First-principles data

formula; symmetry; case; functional; remark; result
monoclinic Li6Yb(BO3)3; P21/c; -; r²SCAN; -; "energy above hull 3 meV/atom; cohesive energy 5.54 eV/atom; density 3.53 g/cm³; formation energy with spin-orbit coupling -2.615 eV/atom"
HfTi2; P-62m; -; r²SCAN; -; "colour CIELAB (L*) 82; colour CIELAB (a*) 0.00; colour CIELAB (b*) 1; colour CIELAB (C*) 1"
monoclinic EuFe4Cm3O12; Pm; -; HSE06; -; "sizes of the largest moments within atomic spheres (Cm) 6.41 μB; sizes of the largest moments within atomic spheres (Eu) 5.89 μB; sizes of the largest moments within atomic spheres (Fe) 3.98 μB"
trigonal SrAs2O6; P-31m; v_O; r2SCAN with HSE06 band edges; -; "transition level above valence band (+2/+1) 3.05 eV; transition level below conduction band (+2/+1) 2.54 eV; transition level above valence band (+1/0) 3.10 eV; transition level below conduction band (+1/0) 2.50 eV; transition level above valence band (0/-1) 4.45 eV; transition level below conduction band (0/-1) 1.14 eV"
BaAu2GeTe2Se2; C2; -; HSE06; -; "computed least direct gap 0.83 eV; computed band gap with spin-orbit coupling 0.80 eV; computed least direct gap with spin-orbit coupling 0.82 eV"
tetragonal BeSe(001) surface; P42/mnm; top layer BeSe, then BeSe; r²SCAN; -; "outer atoms move out from slab middle (Be) -0.39 Å; outer atoms move out from slab middle (Se) 0.10 Å"
Bi4Ti3O12; I4/mmm; holes; HSE06 with spin–orbit coupling; -; highest power factor over relaxation time (with a coefficient of at least 100 microvolt per K, 900 K) 12 ×10¹⁰ W/(m K² s)
monoclinic BaLa2BeO5; P21/c; -; r²SCAN; -; "density 6.60 g/cm³; energy above competing phases -43 meV/atom; cohesive energy 6.48 eV/atom"
monoclinic Ba3Ag4Zn2; C2/m; -; r²SCAN; -; resistivity times mean free path along worst axis 23.1 ×10⁻¹⁶ Ω m²
orthorhombic C8H24Cl4N2Pb(100) surface; Cmc21; top layer H, then 2 H, C and C; r2SCAN+rVV10; -; "cleavage energy 10.6 meV/Å²; tensile surface stress averaged over directions 0.0 N/m"
V5Ir; Cmmm; 193Ir Mössbauer spectrum; r²SCAN; -; isomer shift against Ir metal (Ir) 1.87 mm/s
TlAgMnBr6; P312; -; r2SCAN+U+rVV10; -; computed band gap with spin-orbit coupling 0.00 eV
triclinic Ba3Ge2B6O16(010) surface; P-1; top layer Ba, then O, from the bulk band edges; HSE06; -; surface ionization energy 6.05 eV
NiRhVS4; Imma; -; r²SCAN; -; "plasma frequency 1.95 eV; rms Fermi velocity 2.10 ×10⁵ m/s; resistivity times mean free path 29.4 ×10⁻¹⁶ Ω m²; lowest plasma frequency 1.72 eV; highest plasma frequency 2.15 eV; resistivity times mean free path along best axis 25.4 ×10⁻¹⁶ Ω m²"
P21/c La2Si2O7(011) on I4mm BaSrTi2O6(100) [perovskite (110)]; -; -; r2SCAN+rVV10; -; "work of separation 0.950 J/m²; shortest distance across 2.29 Å; interface dipole -1.45 eV"
trigonal Y2Cu6Zn; P-3m1; -; r²SCAN; -; formation energy -0.18 eV per atom
monoclinic Sr2Zn(OH)6; P21/c; conduction electrons; r2SCAN with spin–orbit coupling; -; "Seebeck coefficient at 600 K (doping 1e+18 per cm³) -470 μV/K; Seebeck coefficient at 600 K (doping 1e+19 per cm³) -275 μV/K; Seebeck coefficient at 600 K (doping 1e+20 per cm³) -107 μV/K"
tetragonal ThIrSi3; I4mm; biaxially strained by -2% in the ordered crystal's own (001) plane; LDA+SOC; -; density of states within about 0.4 eV of the Fermi level 0.390 states/eV per atom
rhombohedral CaLa2ZrO6; R3; temperature: 300 K; r²SCAN; -; "median free path (heat carriers) 96 nm; median speed (heat carriers) 3.0 km/s; median lifetime (heat carriers) 25 ps"
orthorhombic Nb2B3; Cmcm; -; r²SCAN; -; "mean Bader charge (Nb) 1.26 e; mean Bader charge (B) -0.84 e"
monoclinic Tl2NbBr2Cl4; C2/m; -; r2SCAN+rVV10 shifted to the HSE06 gap; -; "computed onset above band gap 0.26 eV; onset of direct absorption at 10 per μm 2.91 eV; direct absorption at 589 nm 0.024 per μm; efficiency of an ideal solar cell 0.5 μm thick by direct absorption 6.1 %"
C15 NpNi2; -; Np-237 Moessbauer spectrometry; r²SCAN; -; isomer shift against NpAl2 (Np) -19 mm/s
Ca3ZnGe5O14; P321; holes; r2SCAN with spin–orbit coupling; The holes are so heavy that they may hop rather than move in bands, which the calculation assumes; "highest power factor over relaxation time (300 K) 15 ×10¹⁰ W/(m K² s); highest power factor over relaxation time (600 K) 17 ×10¹⁰ W/(m K² s); highest power factor over relaxation time (900 K) 15 ×10¹⁰ W/(m K² s)"
cubic TiMn2Co; F-43m; -; r²SCAN; -; "nearest neighbours (Mn–Mn) 2.59 Å; nearest neighbours (Ti–Co) 2.59 Å; nearest neighbours (Ti–Mn) 2.59 Å"
YbOBr; P4/nmm; -; HSE06; -; computed band gap 3.61 eV
tetragonal Ti2CuIn; P4/mmm; -; r²SCAN; -; "states at the Fermi level per eV per atom of its element (Ti 3d) 0.91; states at the Fermi level per eV per atom of its element (Cu 3d) 0.13; states at the Fermi level per eV per atom of its element (In 5s) 0.019; states at the Fermi level per eV per atom of its element (In 5p) 0.15"
BaSb2Se4; P21/c; Ba vacancy, site 4e at 0.16 0.19 0.11, in the growth that favours it most; r2SCAN+rVV10 with HSE06 band edges; -; formation energy with Fermi level in mid gap 0.17 eV
GaSiO3; P-31m; -; DD-r2SCANH with spin-orbit coupling; -; computed band gap 7.03 eV
Cu2MgF6; Pnnm; -; r2SCAN+U; -; magnetic moment 0.00 μB per atom
rhombohedral SrTi(BO3)2; R-3; p-type transport; HSE06 with spin–orbit coupling; -; "Seebeck coefficient at 900 K (doping 1e+18 per cm³) 847 μV/K; Seebeck coefficient at 900 K (doping 1e+19 per cm³) 649 μV/K; Seebeck coefficient at 900 K (doping 1e+20 per cm³) 450 μV/K; Seebeck coefficient at 900 K (doping 1e+21 per cm³) 254 μV/K"
rhombohedral ordered MgTe0.5Se0.5; R-3m; -; r²SCAN; -; "electron mass (in the ab plane) 0.27 m_e; electron mass (along c) 0.28 m_e"
trigonal Li2Ac3OsO9; P-3m1; -; r²SCAN; -; "plasma frequency 0.95 eV; rms Fermi velocity 1.28 ×10⁵ m/s; resistivity times mean free path 74.9 ×10⁻¹⁶ Ω m²; lowest plasma frequency 0.63 eV; highest plasma frequency 1.08 eV; resistivity times mean free path along best axis 59.5 ×10⁻¹⁶ Ω m²"